Within r2SCAN meta-GGA, Y4Cd4AlGa3 (Imm2) is found to have a volume of the conventional unit cell of 539.7 Å³, a number of formula units Z of 2 and a volume per atom of 22.49 Å³.
Ce1 Ga1 Pt2 Si1 (P4/nmm) was studied in r2SCAN meta-GGA, where its volume of the conventional unit cell (Z = 2) equals 184.0 Å³ and its volume per atom equals 18.40 Å³.
Within DFT (PBEsol), As3 B2 Ga1 In1 Sb1 (Cm) is found to have a volume of the conventional unit cell (16 atoms) of 319.1 Å³.
Ge1 Mn2 Nb4 (P6/mmm) was studied in r2SCAN meta-GGA, where its volume of the conventional unit cell equals 336.2 Å³ and its number of atoms in the cell equals 21.
Within r2SCAN meta-GGA, Ge2Sb2Te5 (Cm) is found to have a volume of the conventional unit cell of 572.3 Å³, a number of formula units Z of 2 and a volume per atom of 31.80 Å³.
Within r2SCAN meta-GGA, Li2 Pm1 Se4 Sm1 (P2/m) is found to have a volume of the conventional unit cell of 195.2 Å³ and a number of formula units Z of 1.
Within DFT (PBE), La5 Pb3 (P63/mcm) is found to have a volume of the conventional unit cell (Z = 2) of 569.0 Å³.
C1 Sn1 Ti1 Zr1 (P63mc) was studied in rVV10, where its volume of the conventional unit cell equals 135.2 Å³, its number of atoms in the cell equals 8 and its volume per atom equals 16.90 Å³.
Within MEAM (force field), C1 Si7 (R3) is found to have a volume of the conventional unit cell (hexagonal axes, Z = 3) of 374.4 Å³.
Within r2SCAN meta-GGA, Mg2 Sn2 Sr1 Zn2 (R-3m) is found to have a volume of the conventional unit cell (hexagonal axes, Z = 3) of 497.9 Å³.
Within HSE06 hybrid DFT, Cu2MnCl4 (I-4) is found to have a volume of the conventional unit cell of 329.3 Å³ and a number of atoms in the cell of 14.
Cd2 Se3 Zn1 (Cmc21) was studied in Stillinger-Weber (force field), where its volume of the conventional unit cell (24 atoms) equals 622.6 Å³.
Within r2SCAN meta-GGA, Bi3 O7 V1 (P-1) is found to have a volume of the conventional unit cell of 687.7 Å³ and a number of atoms in the cell of 44.
B2 RhZn was studied in r2SCAN meta-GGA, where its volume of the conventional unit cell (Z = 1) equals 26.60 Å³.
ZnSiSe3 (Cm) was studied in r²SCAN+rVV10, where its volume of the conventional unit cell equals 234.5 Å³ and its number of formula units Z equals 2.
Within MACE-MPA-0 (machine-learned potential), Au1 In4 (Ccce) is found to have a volume of the conventional unit cell of 513.4 Å³ and a number of atoms in the cell of 20.